{"formula": "MnIrO4", "sg": "No. 109", "case": "temperature: 300", "xc": "Boltzmann equation in the hybrid HSE06", "mean relative phonon linewidth at 300 K (BTE, HSE06) [%]": 0.49, "relative weight of the Wigner coherence term in κ_lat at 300 K (BTE with the HSE06 hybrid functional) [%]": 0.49}
{"formula": "Cu2ZnPtO4", "sg": "Cmmm", "case": "temperature: 300", "xc": "Boltzmann equation in the hybrid HSE06", "mean relative phonon linewidth at 300 K (BTE, HSE06) [%]": 2.68, "relative weight of the Wigner coherence term in κ_lat at 300 K (BTE with the HSE06 hybrid functional) [%]": 1.42}